Computed values

| Crystal | Space group | Theory | Remark | Result |
|---|---|---|---|---|
| Nd₃Ni₂Ge₂ | Pbcm | r2SCAN meta-GGA | 4f moments left out; the magnetic order is undecided | total magnetization 0.75 μB per formula unit |
| Pt7Ni2 | P-31m | r2SCAN meta-GGA | other calculations of this phase find no net moment | M_tot per f.u. 4.02 μB |
| VCr3Al5 | Imm2 | DFT (PBEsol) | another spin order may be lower | magnetic moment per formula unit 2.02 μB |
| BaMoAs₂O₈ | C2/m | PW91 | other calculations of this phase find no net moment | net magnetic moment 1.79 μB/formula unit |